| Formula | Theory | Remark | Result |
|---|---|---|---|
| cubic Au(100) with a tetragonal MnAl(001) overlayer, lattice match 3 | r²SCAN+rVV10 | - | W_sep 3.82 J/m²; smallest cross-interface atomic separation 2.74 angstrom; Φ(MnAl) − Φ(Au) -1.46 eV |
| trigonal AgScSe2(10-12) with an orthorhombic TiB(101) overlayer | r²SCAN+rVV10 | this method failed a lab check: work of separation | W_sep 2.26 J/m² |
| triclinic Ca2V2O7(101) with a HfO2(010) [Pbca] overlayer | r²SCAN+rVV10 | - | W_sep 1.27 J/m²; smallest cross-interface atomic separation 1.79 angstrom; interface dipole potential -0.0504 eV |
| orthorhombic Bi2S3(100) with a monoclinic LaNbO4(010) overlayer | r²SCAN+rVV10 | - | W_sep 0.41 J/m²; smallest cross-interface atomic separation 2.55 angstrom; interface dipole potential -0.11 eV |